First-principles data

Cs2AmCl6 in No. 139 | r²SCAN+rVV10 | effective density of states at the valence band edge at 300 K 4.2e+19 cm^-3 | separation of the two highest valence bands in the VBM spin channel 0.50 eV | ΔE to VB top of opposite spin 0.88 eV
La2YO2 in No. 139 | r²SCAN | V/N 29 Å³/atom